Calculated properties

Formula	Symmetry	Theory	n-type DOS effective mass [m0]	Conduction-band effective DOS at 300 K [per cm³]	Energy difference between the first and second conduction bands [eV]	Hole effective mass [m0]	Effective hole mass for density of states calculations [m0]	Effective valence band density of states (300 K) [per cm³]
C19H12N2O2S	P-1, triclinic	r²SCAN+rVV10	8.7	6.5e+20	0.03	6.2	7.4	5.1e+20